DFT results

vdW-DF-cx predicts that FeOCl-type zirconium nitride iodide has a unit cell volume (6 atoms) of 143.8 Å³. PET-OMAD-S (machine-learned potential) predicts that LaRhPb3 [I4mm] has a cell volume of 270.1 Å³ and a number of formula units Z of 2. r2SCAN meta-GGA gives thorium digermanide [Cmmm, orthorhombic] a unit cell volume (Z = 4) of 282.1 Å³. r2SCAN meta-GGA predicts that Fe4Ni7Rh [P-1] has a volume of the unit cell (12 atoms) of 136.2 Å³.